We ran DFT-r2SCAN on Sc$_{7}$Ti$_{4}$N$_{12}$ in C2/m, #12 and found that its volume of the conventional unit cell (46 atoms) is 506.5 Å³.

We ran SevenNet-0+D3(BJ) (machine-learned potential) on CdHgTe$_{2}$ in P3m1, #156 and found that its unit-cell volume is 140.2 Å³ and its number of formula units Z is 1.

When potassium amidozincate (K$_{2}$Zn(NH$_{2}$)$_{4}$) in P$\bar{1}$, #2 is calculated with DFT-r2SCAN, the unit cell volume (30 atoms) is 335.7 Å³.

We ran MS1 on gamma-Si3N4 in Fd-3m and found that its cell volume is 464.2 Å³, its number of atoms in the cell is 56 and its volume per atom is 8.289 Å³.